Computed values

Calculations on SrLa2Cu2ZnTe3Se3 [Cm] with r2SCAN+rVV10 yield a volume of the conventional unit cell of 689.3 Å³ and a number of atoms in the cell of 24.
Calculations on Li5US5 [C2/m] with DFT (r2SCAN) yield a volume of the conventional unit cell (22 atoms) of 440.9 Å³.
With DFT (PBE), we obtain for silicon(IV) oxide (SiO2) [P2_13] a volume of the conventional unit cell (24 atoms) of 379.0 Å³.
With DFT (r2SCAN), we obtain for V3GaN [Pm-3m] a volume of the conventional unit cell of 61.85 Å³ and a number of atoms in the cell of 5.
Calculations on RuRh2Pt [I-4m2] with PET-OMat-S (machine-learned potential) yield a volume of the conventional unit cell (8 atoms) of 114.5 Å³.
With DFT (r2SCAN), we obtain for KTlSe3 [Cmc2_1] a volume of the conventional unit cell (20 atoms) of 606.9 Å³.
With MACE-MPA-0 (machine-learned potential), we obtain for IrCoAl2 [P4/mmm] a volume of the conventional unit cell (4 atoms) of 50.76 Å³.
Calculations on BaRhN [P4/mmm] with PBE+D3 yield a volume of the conventional unit cell (Z = 1) of 62.88 Å³ and a volume per atom of 20.96 Å³.